| formula | space group | functional | wavenumber of the softest optical phonon [1/cm] | maximum zone-center phonon frequency with LO-TO splitting [1/cm] | summed width of the hyperbolic frequency windows [1/cm] | lowest polar phonon frequency [1/cm] |
|---|---|---|---|---|---|---|
| monoclinic ClN3Pb | No. 11 | r²SCAN+rVV10 | 35 | 2186 | 179 | 65 |